Within rev-vdW-DF2, PtN₂O₂ in R3̄m, No. 166 is found to have a unit cell volume (hexagonal axes) of 205.8 Å³, a number of formula units Z of 3 and a volume per atom of 13.72 Å³. LaO₂ in P4₂/mnm, No. 136 was studied in r²SCAN, where its conventional cell volume (6 atoms) equals 98.67 Å³ and its volume per atom equals 16.45 Å³. Cd2SSe in Pmmn was studied in r²SCAN, where its conventional cell volume equals 172.9 Å³ and its number of formula units Z equals 2. Within GGA-PBEsol, Mo2WSi3C6 in P3m1 is found to have a cell volume V of 136.8 Å³ and a number of formula units Z of 1. Mn₃Pt₂Fe₃ in R3̄m, No. 166 was studied in MACE-MPA-0 (machine-learned potential) (remark: not the ground state), where its unit cell volume (hexagonal axes) equals 323.7 Å³ and its number of atoms in the cell equals 24. ZrSiO₄ in P4/nbm, No. 125 was studied in PET-MAD-S 1.6+D3(BJ) (machine-learned potential), where its unit cell volume equals 116.1 Å³ and its number of atoms in the cell equals 12. CaSnF₆ in R3̄, No. 148 was studied in r2SCAN+rVV10, where its cell volume (hexagonal axes) equals 359.0 Å³ and its number of atoms in the cell equals 24. LiBS₂ in I4̄2d, No. 122 was studied in GGA-PBEsol, where its cell volume V equals 231.4 Å³ and its number of atoms in the cell equals 16. Within HSE, CoCu₂Al₄ in C2/m, No. 12 is found to have a volume of the conventional unit cell (Z = 2) of 188.9 Å³ and a volume per atom of 13.49 Å³. PtAl₇ in Fm3̄m, No. 225 was studied in r²SCAN, where its unit cell volume (32 atoms) equals 490.1 Å³ and its volume per atom equals 15.31 Å³. Zn₅S₄Se in R3m, No. 160 was studied in LDA, where its unit cell volume (hexagonal axes) equals 579.1 Å³, its number of formula units Z equals 3 and its volume per atom equals 19.30 Å³. Sr₂Pb in Pnma, No. 62 was studied in r2SCAN+rVV10, where its unit cell volume (12 atoms) equals 459.8 Å³. SnGeSi in Pmm2, No. 25 was studied in PET-OMAD-S (machine-learned potential), where its unit-cell volume (Z = 4) equals 304.2 Å³. ZnSiAs₂ in Pmc2₁, No. 26 was studied in r2SCAN+rVV10, where its unit cell volume (Z = 2) equals 169.9 Å³. spinel FeCr2S4 in Fd-3m was studied in r²SCAN, where its unit cell volume (56 atoms) equals 987.3 Å³. Within LDA, In₈P₅As₃ in Pm, No. 6 is found to have a unit cell volume of 413.9 Å³, a number of formula units Z of 1 and a volume per atom of 25.87 Å³. Within r2SCAN+U+rVV10, InGa₂TiBr₆ in P1̄, No. 2 is found to have a volume of the unit cell (Z = 1) of 277.2 Å³. Within GGA-PBEsol, Sc₂MnCdC in P4/mmm, No. 123 (remark: not the ground state; doubtful) is found to have a unit-cell volume (5 atoms) of 77.57 Å³. Within GGA-PBEsol, PbSnO₃ in R3m, No. 160 (remark: doubtful: two programs disagree under PBEsol) is found to have a conventional cell volume (hexagonal axes, 15 atoms) of 207.2 Å³. Ta₃CB₂ in Amm2, No. 38 was studied in PET-OMAD-S (machine-learned potential), where its cell volume V equals 283.6 Å³, its number of atoms in the cell equals 24 and its volume per atom equals 11.82 Å³. C₄H₁₀N₄Se₂ in P2₁/c, No. 14 was studied in r2SCAN+D3(BJ)-ATM, where its volume of the unit cell equals 421.5 Å³ and its number of formula units Z equals 2. Hf(SeO₃)₂ in R3, No. 146 was studied in r2SCAN+rVV10, where its unit-cell volume (hexagonal axes) equals 410.1 Å³ and its number of formula units Z equals 3. rutile HfO2 in P42/mnm was studied in RPBE, where its volume of the unit cell equals 78.91 Å³ and its number of atoms in the cell equals 6. Within r2SCAN+rVV10, LiYSe₂ in R3̄m, No. 166 is found to have a cell volume V (hexagonal axes, Z = 3) of 273.8 Å³ and a volume per atom of 22.82 Å³.